## AgZnGaTe3 (I-42d)
TASK results
calculated difference between the minimum direct gap and the fundamental gap with the TASK functional: 0.00 eV

## HgAl2S4 (Fd-3m)
TASK results
calculated difference between the minimum direct gap and the fundamental gap with the TASK functional: 0.00 eV

## Ba3Lu4O9 (R3)
TASK results
calculated difference between the minimum direct gap and the fundamental gap with the TASK functional: 0.08 eV

## Na2InIrS4 (P4122)
TASK results
calculated difference between the minimum direct gap and the fundamental gap with the TASK functional: 0.04 eV

## Y3AsN4 (I-43m)
TASK results
calculated difference between the minimum direct gap and the fundamental gap with the TASK functional: 0.34 eV

## dicalcium uranate (Ca2UO5) (P21/c)
TASK results
calculated difference between the minimum direct gap and the fundamental gap with the TASK functional: 0.03 eV

## Ca2GaAlO5 (Ima2)
TASK results
calculated difference between the minimum direct gap and the fundamental gap with the TASK functional: 0.00 eV